Computed values

According to DD-RSH-CAM, a Se vacancy defect in Al<sub>2</sub>InAg<sub>3</sub>Se<sub>6</sub> (I-4, tetragonal) (8g site at (0.23, 0.26, 0.12)) has a transition level ε(0/+2) measured from the VBM of 0.86 eV, a transition level ε(0/+2) measured down from the CBM of 1.49 eV, a transition level ε(-1/0) measured from the VBM of 2.05 eV and a transition level ε(-1/0) measured down from the CBM of 0.29 eV.

At the hybrid DFT (HSE06) level, a Li dopant on a Hg site in CdHgSeS (R3m, rhombohedral) shows a transition level ε(-1/0) measured from the VBM of 0.03 eV and a transition level ε(-1/0) measured down from the CBM of 0.66 eV.